Simulation summary

SiC in P6_3/mmc by r2SCAN+rVV10 -> unit cell volume (Z = 2) 59.40 Å³, volume per atom 14.85 Å³
alpha-ThSi2-type LaSi2 in I4_1/amd by DFT-PBEsol -> unit cell volume 251.9 Å³, number of formula units Z 4
Sc2TiIr5B2 in P4/mbm by DFT-r2SCAN -> unit cell volume 272.2 Å³, number of atoms in the cell 20, volume per atom 13.61 Å³
RbKMoCl4Br2 in C2 by DFT-PBEsol -> unit cell volume 502.5 Å³, number of atoms in the cell 18
Y2NiZn in P4/mmm by DFT-HSE06 -> unit cell volume (4 atoms) 84.25 Å³
BaIrO2 in Cmcm by DFT-PBEsol -> unit cell volume 268.9 Å³, number of formula units Z 4
Cu3Au-type PtCu3 by PET-OMAD-S (machine-learned potential) -> unit cell volume (4 atoms) 49.28 Å³
KN2 in I4/mmm by DFT-r2SCAN -> unit cell volume (Z = 2) 110.8 Å³
W2MoO9 in Cmmm by PET-OMat-S (machine-learned potential) -> unit cell volume (24 atoms) 371.9 Å³
Bi3AsS3 in P2_1/m by r2SCAN+D3(BJ) -> unit cell volume (14 atoms) 378.4 Å³
Sm3YS4 in Pm-3m by DFT-r2SCAN -> unit cell volume 178.8 Å³, number of atoms in the cell 8
Y6ZrS8 in Fm-3m by DFT-r2SCAN -> unit cell volume 1316 Å³, number of formula units Z 4, volume per atom 21.94 Å³
GaP by DFT-PBEsol -> unit cell volume (8 atoms) 160.7 Å³, volume per atom 20.09 Å³
Sr2CuO2Te in P4/mmm by MACE-MPA-0 (machine-learned potential) -> unit cell volume (Z = 1) 119.4 Å³, volume per atom 19.90 Å³
In2S3 in C2/m by DFT-r2SCAN -> unit cell volume (20 atoms) 464.4 Å³
As3P in P-1 by HSE06+D3(BJ) -> unit cell volume 162.4 Å³, number of formula units Z 2, volume per atom 20.31 Å³